DFT results

r2SCAN+rVV10 run on Mn3RhTe8 in R-3m finished: E_f = -0.39 eV per atom
PBEsol run on Pt2Cu3Ni3 in Fmmm finished: E_f = -0.06 eV per atom
r2SCAN+rVV10 run on BiIn2Te3 in Immm finished: E_f = -0.31 eV per atom
r2SCAN run on GdPdBi in F-43m finished: E_f = -1.02 eV per atom